Computed values

RbCr5Te4Se4 [C2/m] was studied in r²SCAN fit to orders, where its width of the magnon spectrum from mapping the energies of magnetic orders onto a spin model equals 92 meV, its θCW (fit to energies of magnetic configurations) equals 334 K and its spin stiffness D (fit to magnetic orderings) equals 102 meV Å².
cesium cobalt oxide (CsCoO2) [I-42d] was studied in r²SCAN+U+rVV10 fit to orders, where its width of the magnon spectrum from mapping the energies of magnetic orders onto a spin model equals 154 meV, its θCW (fit to energies of magnetic configurations) equals -1278 K and its magnon speed from a fit to the energies of magnetic configurations equals 53.0 km s⁻¹.